formula & space group & functional & average DOS within approximately ±0.4 eV of the Fermi level [states/eV per atom] & electron spin polarization in an energy window around EF [%] & maximum site-projected spin moment [μB] \\
\hline
Ag2FeCuBi2O8 & P-4 & DFT-LDA & 0.411 & 20.88 & 2.591 \\
Zr2Mn3Ge4 & Fmmm & r2SCAN-L & 0.426 & 11.54 & 2.392 \\